| Compound | Space group | Case | Method | Remark | Result | lab value |
|---|---|---|---|---|---|---|
| rock salt MgS | - | Cl-on-S substitution, in the growth that favours it most | r2SCAN with HSE06 band edges | further charges may be stable | formation energy with the Fermi level at midgap -0.50 eV | - |
| Ag3CrO4F | P-43m | holes | HSE06 + spin-orbit coupling | - | maximum power factor divided by relaxation time at 300 K 15 ×10¹⁰ W/(m K² s); maximum power factor divided by relaxation time at 600 K 33 ×10¹⁰ W/(m K² s); maximum power factor divided by relaxation time at 900 K 44 ×10¹⁰ W/(m K² s) | - |
| L12 YTl₃ | - | - | r2SCAN | - | crystal density 11.00 g/cc; ΔE vs. competing phases -21 meV/atom; cohesive energy of the solid 2.89 eV per atom; electronic density of states at the Fermi level N(EF) 0.49 per eV per atom | - |
| tetragonal SnO₂ | I4̄2d | - | r2SCAN+SOC | - | theoretical smallest direct gap 2.851 eV | SnO2 (P42/mnm): band gap 3.7 eV (n-type) |
| monoclinic Zn₂Si₂As₃P | C2 | C-on-P substitution | r2SCAN with HSE06 band edges | - | E(0/-) - E_VBM 0.03 eV; E_CBM - E(0/-) 1.76 eV | - |
| orthorhombic SrMg₄Au | Pmma | - | r2SCAN | - | intraband plasma frequency 4.27 eV; root-mean-square Fermi velocity 6.41 ×10⁵ m/s; resistivity–mean free path product (ρλ) 18.5 ×10⁻¹⁶ Ω m²; ħω_p,min 2.94 eV; max. plasma freq. 5.09 eV; electrical resistivity times electron mean free path (ρ·λ) for transport along the best axis 13.5 ×10⁻¹⁶ Ω m² | - |
| rhombohedral CdSnO₃ | - | - | r2SCAN | without LO-TO splitting | maximum zone-center phonon frequency (no LO-TO splitting) 623 cm-1 | - |
| orthorhombic Hf₂NiZn₃ | Pmm2 | - | r2SCAN | - | modulus of rigidity (G) 62.0 GPa; modulus of elasticity in tension 160 GPa; Poisson's ratio σ 0.29; crystal density 10.6 g/cc; bulk modulus 125 GPa; universal elastic anisotropy index 0.25 | - |
| monoclinic Ca₃(SeO₃)₂Cl₂ | C2 | - | r2SCAN | - | energy spacing of the two uppermost valence bands 0.66 eV | - |
| rhombohedral Ba₈Pd₃As | R3̄m | - | r2SCAN+rVV10 | - | theoretical monolayer band gap 0.00 eV | - |
| monoclinic Bi₂In₂STe₅ | P2/m | - | LDA | doubtful: it includes the strain energy of another functional's geometry | E_f -0.21 eV per atom | - |
| orthorhombic HgZn₂SSe₂ | Imm2 | - | r2SCAN | - | theoretical band gap 0.85 eV | - |
| orthorhombic GaAlO₃ | Pna2₁ | - | r2SCAN | - | O a-axis RMS displacement at 298 K 0.066 Å; rms vibrational amplitude of O in the b direction at 298 K 0.071 Å; O c-axis RMS displacement at 298 K 0.072 Å | - |
| trigonal KCdIrCl₆ | P312 | - | HSE06 | - | theoretical direct band gap 3.80 eV; theoretical band gap with SOC 3.62 eV; theoretical direct gap Eg,dir with spin-orbit coupling included 3.62 eV | - |
| triclinic Ag₂CdZn₃Ga₂S₈ | P1 | - | r2SCAN | - | max. EO coefficient rij 2.76 pm/V; (n³r)_max 38.7 pm/V; largest n³r divided by the dielectric constant along the field 4.31 pm/V | - |
| monoclinic Ag₃NiCl₈ | C2/m | - | r2SCAN+U+rVV10 | - | E_exf per unit area 14.1 meV/Å²; E_exf per atom 57 meV/atom; monolayer DOS at EF 0.36 per eV per atom; work function of the layer 7.01 eV; net magnetisation M of the isolated layer 4.78 μB per formula unit | - |
| tetragonal SrScSb | I4/mmm | Ti-on-Sc substitution, 1 in 10 | HSE06 | doubtful: it includes the strain energy of another functional's geometry | substitution energy E_sub -1.04 eV | - |
| monoclinic NiMnFeS₃ | P2₁/m | at 300 K | r2SCAN+rVV10 | - | size of cubic forces relative to harmonic forces in per cent for classical thermal motion 23; four-phonon scattering as a percentage of all scattering of heat-carrying phonons 7; Wigner coherence term as a percentage of total κL 5 | - |
| monoclinic C₆H₄Cu₂N₄S₂ | P2₁/c | n-type conduction | r2SCAN + spin-orbit coupling | The undoped crystal's own electrons and holes change the coefficient by 10 μV/K or more up to 10¹⁹ per cm³ at 900 K, and the second set's often at heavier doping and lower temperature too. Those values, of which some even have their sign reversed, hang on the gap, and on giving electrons and holes the same relaxation time. r2SCAN usually makes a gap too narrow. HSE06 gives these bands a gap of 2.05 eV; The electrons are so heavy that they may hop rather than move in bands, which the calculation assumes | maximum power factor divided by relaxation time at 300 K 9.5 ×10¹⁰ W/(m K² s); maximum power factor divided by relaxation time at 600 K 9.8 ×10¹⁰ W/(m K² s); maximum power factor divided by relaxation time at 900 K 8.2 ×10¹⁰ W/(m K² s) | - |
| rhombohedral Sr₂CoGe | R3m | - | SG4 | - | V/N 30.0 Å^3/atom | - |
| (100) monoclinic C₂H₆CdO₆ surface | P2₁/c | top layer HO₂, then C, from the bulk band edges | r2SCAN+rVV10 | - | CBM depth below vacuum 2.19 eV | - |
| orthorhombic MgCd₃O₄ | Pmmm | +3% biaxial strain in the (001) plane | PBEsol | - | V/N 12.7 Å^3/atom | - |
| tetragonal Hg₂Cd₂ZnTe₅ | I4̄m2 | - | r2SCAN+rVV10 | - | C11 68.6 GPa; C12 25.6 GPa; C13 38.8 GPa; C33 57.5 GPa; C44 21.0 GPa; C66 8.9 GPa | - |
| monoclinic Li₄FeGeO₆ | C2 | - | r2SCAN+U | - | b-axis hole mass mh,b 1.8 m_e; hole effective mass at 14° from the normal to the ab plane 2.5 m_e; effective hole mass along a direction 14° from the a axis 39 m_e | - |
| ε-TaN | P6̄2m | +0.8% biaxial strain in the (0001) plane | PBEsol | - | D(E) averaged from about 0.2 eV below to about 0.2 eV above EF 0.099 states/eV per atom; strain energy per atom 3.134 meV/atom; mean biaxial stress (tension positive) 5.539 GPa | - |
| triclinic TlMnFeCl₅ | P1̄ | - | r2SCAN+U+rVV10 | - | DOS effective mass md* of the conduction band 18 m_e; Nc at 300 K 2e+21 per cm³; CB1–CB2 separation within the CBM spin channel 0.00 eV; hole mass 3.9 m_e; density of states effective mass of holes 2.9 m_e; effective density of states in the valence band at 300 K 1.3e+20 per cm³ | - |
| a-SiO₂/largely crystalline HfO₂ stack with a dipole layer of GaO_x, 10.9×10¹⁴ cations cm⁻² | - | - | r2SCAN with HSE06's opening | a learned potential made the glass; this method failed its lab check | theoretical slab bandgap 4.572 eV | - |
| trigonal CaRhIO₆ | P3̄1c | - | r2SCAN | - | E_f -1.29 eV per atom | - |
| orthorhombic Ba₂AlBiSb | Pmmn | - | r2SCAN+rVV10 | - | C44 18.9 GPa; C55 12.1 GPa; C66 17.5 GPa | - |
| Tb2Re3Si5 | P4/mnc | - | r2SCAN | - | mean Bader basin volume V_Bader of Tb 16.0 Å3; mean Bader basin volume V_Bader of Re 19.5 Å3; mean Bader basin volume V_Bader of Si 15.1 Å3 | - |
| monoclinic Y₆CrIn₂N₃ | C2/m | - | PBEsol | - | D(E) averaged from about 0.4 eV below to about 0.4 eV above EF 0.609 states/eV per atom; spin polarization P close to the Fermi level 8.68 %; VRH shear modulus G 41.84 GPa; Young's modulus (Voigt–Reuss–Hill average) 107.3 GPa; largest normal-mode wavenumber at the simulation cell's Brillouin-zone center 424.8 cm-1; maximum spin magnetic moment on a single atom 4.172 μB | - |
| Hf3Se2 | I4/mmm | - | rVV10 | without LO-TO splitting | maximum zone-center phonon frequency (no LO-TO splitting) 184 cm-1 | - |